Simulation summary

r2SCAN predicts that ThTcAl (Pnma) has a mean atoms-in-molecules (AIM) basin volume for Th of 23.7 Å³, a mean atoms-in-molecules (AIM) basin volume for Tc of 26.9 Å³ and a mean atoms-in-molecules (AIM) basin volume for Al of 11.7 Å³.
r2SCAN predicts that Sr5Pt2Ga5 (C2/m, no. 12) has a mean atoms-in-molecules (AIM) basin volume for Sr of 21.2 Å³, a mean atoms-in-molecules (AIM) basin volume for Pt of 32.4 Å³ and a mean atoms-in-molecules (AIM) basin volume for Ga of 32.5 Å³.
r2SCAN predicts that TlRh(CO3)2 (R-3, no. 148) has a mean atoms-in-molecules (AIM) basin volume for Tl of 31.4 Å³, a mean atoms-in-molecules (AIM) basin volume for Rh of 12.0 Å³, a mean atoms-in-molecules (AIM) basin volume for C of 3.2 Å³ and a mean atoms-in-molecules (AIM) basin volume for O of 13.1 Å³.
r2SCAN predicts that MgAl2B28 (P1) has a mean atoms-in-molecules (AIM) basin volume for Mg of 5.6 Å³, a mean atoms-in-molecules (AIM) basin volume for Al of 4.1 Å³ and a mean atoms-in-molecules (AIM) basin volume for B of 8.2 Å³.
r2SCAN predicts that Sc2AuSe (R-3m, no. 166) has a mean atoms-in-molecules (AIM) basin volume for Sc of 11.3 Å³, a mean atoms-in-molecules (AIM) basin volume for Au of 32.7 Å³ and a mean atoms-in-molecules (AIM) basin volume for Se of 28.7 Å³.
r²SCAN+rVV10 predicts that Ag2CdCl6 (P21/c, no. 14) has a mean atoms-in-molecules (AIM) basin volume for Ag of 16.5 Å³, a mean atoms-in-molecules (AIM) basin volume for Cd of 16.1 Å³ and a mean atoms-in-molecules (AIM) basin volume for Cl of 27.6 Å³.
r2SCAN predicts that Pt5InSb (P4/mmm, no. 123) has a mean atoms-in-molecules (AIM) basin volume for Pt of 18.7 Å³, a mean atoms-in-molecules (AIM) basin volume for In of 12.8 Å³ and a mean atoms-in-molecules (AIM) basin volume for Sb of 16.4 Å³.
r²SCAN+rVV10 predicts that BiSb7 (Pm) has a mean atoms-in-molecules (AIM) basin volume for Bi of 31.7 Å³ and a mean atoms-in-molecules (AIM) basin volume for Sb of 31.3 Å³.
r²SCAN+rVV10 gives C13H18N2OS (Cc, no. 9) a mean atoms-in-molecules (AIM) basin volume for C of 9.2 Å³, a mean atoms-in-molecules (AIM) basin volume for H of 6.4 Å³, a mean atoms-in-molecules (AIM) basin volume for O of 14.9 Å³, a mean atoms-in-molecules (AIM) basin volume for N of 12.3 Å³ and a mean atoms-in-molecules (AIM) basin volume for S of 28.1 Å³.
r2SCAN gives NbAl12 (Im-3, no. 204) a mean atoms-in-molecules (AIM) basin volume for Nb of 22.6 Å³ and a mean atoms-in-molecules (AIM) basin volume for Al of 16.6 Å³.
r²SCAN+rVV10 gives CsRb2KI4 (P2/m) a mean atoms-in-molecules (AIM) basin volume for Cs of 40.6 Å³, a mean atoms-in-molecules (AIM) basin volume for Rb of 31.0 Å³, a mean atoms-in-molecules (AIM) basin volume for K of 24.6 Å³ and a mean atoms-in-molecules (AIM) basin volume for I of 64.6 Å³.
r2SCAN predicts that La2IrPdSi4 (Amm2, no. 38) has a mean atoms-in-molecules (AIM) basin volume for La of 21.2 Å³, a mean atoms-in-molecules (AIM) basin volume for Ir of 24.2 Å³, a mean atoms-in-molecules (AIM) basin volume for Pd of 20.6 Å³ and a mean atoms-in-molecules (AIM) basin volume for Si of 17.4 Å³.
r2SCAN gives Mn2FeAl3 (P4/mmm) a mean atoms-in-molecules (AIM) basin volume for Mn of 15.7 Å³, a mean atoms-in-molecules (AIM) basin volume for Fe of 16.5 Å³ and a mean atoms-in-molecules (AIM) basin volume for Al of 10.6 Å³.
r2SCAN predicts that Hf6Os7Al16 (Fm-3m, no. 225) has a mean atoms-in-molecules (AIM) basin volume for Hf of 16.1 Å³, a mean atoms-in-molecules (AIM) basin volume for Os of 36.4 Å³ and a mean atoms-in-molecules (AIM) basin volume for Al of 6.8 Å³.
r2SCAN gives Pd8SnBi2 (Immm, no. 71) a mean atoms-in-molecules (AIM) basin volume for Pd of 17.1 Å³, a mean atoms-in-molecules (AIM) basin volume for Sn of 15.6 Å³ and a mean atoms-in-molecules (AIM) basin volume for Bi of 21.4 Å³.
r2SCAN gives CaY3Ir (P21/m) a mean atoms-in-molecules (AIM) basin volume for Ca of 20.8 Å³, a mean atoms-in-molecules (AIM) basin volume for Y of 30.3 Å³ and a mean atoms-in-molecules (AIM) basin volume for Ir of 41.0 Å³.
r2SCAN gives Pd3Ag (Imm2, no. 44) a mean atoms-in-molecules (AIM) basin volume for Pd of 15.7 Å³ and a mean atoms-in-molecules (AIM) basin volume for Ag of 15.0 Å³.
r²SCAN+rVV10 predicts that Cs2MgZn2S4 (C2/m, no. 12) has a mean atoms-in-molecules (AIM) basin volume for Cs of 34.1 Å³, a mean atoms-in-molecules (AIM) basin volume for Mg of 6.2 Å³, a mean atoms-in-molecules (AIM) basin volume for Zn of 12.7 Å³ and a mean atoms-in-molecules (AIM) basin volume for S of 30.3 Å³.
r2SCAN predicts that Nb2V3Mn (R-3m, no. 166) has a mean atoms-in-molecules (AIM) basin volume for Nb of 16.3 Å³, a mean atoms-in-molecules (AIM) basin volume for V of 12.9 Å³ and a mean atoms-in-molecules (AIM) basin volume for Mn of 16.4 Å³.
r²SCAN+rVV10 gives CeAg2Br8 (C2/m, no. 12) a mean atoms-in-molecules (AIM) basin volume for Ag of 20.9 Å³, a mean atoms-in-molecules (AIM) basin volume for Ce of 18.6 Å³ and a mean atoms-in-molecules (AIM) basin volume for Br of 36.6 Å³.
r2SCAN predicts that Ba3Mg2Ag7 (R-3m) has a mean atoms-in-molecules (AIM) basin volume for Ba of 28.4 Å³, a mean atoms-in-molecules (AIM) basin volume for Mg of 8.3 Å³ and a mean atoms-in-molecules (AIM) basin volume for Ag of 28.4 Å³.
r2SCAN predicts that DyPtSi (Pnma) has a mean atoms-in-molecules (AIM) basin volume for Dy of 15.4 Å³, a mean atoms-in-molecules (AIM) basin volume for Pt of 24.4 Å³ and a mean atoms-in-molecules (AIM) basin volume for Si of 15.7 Å³.
r2SCAN gives Ti4Mn3Cu (P4/mmm, no. 123) a mean atoms-in-molecules (AIM) basin volume for Ti of 10.5 Å³, a mean atoms-in-molecules (AIM) basin volume for Mn of 17.0 Å³ and a mean atoms-in-molecules (AIM) basin volume for Cu of 17.3 Å³.
r2SCAN predicts that Hf2IrN2 (I4/mmm) has a mean atoms-in-molecules (AIM) basin volume for Hf of 10.7 Å³, a mean atoms-in-molecules (AIM) basin volume for Ir of 19.0 Å³ and a mean atoms-in-molecules (AIM) basin volume for N of 10.6 Å³.